Simulation summary

Crystal & Space group & Functional & Unit-cell volume [Å³] & Number of formula units Z \\
\hline
MgLaIrGe$_2$ & I$\bar{4}$m2 & PET-MAD-S 1.6 (machine-learned potential) & 196.2 & 2 \\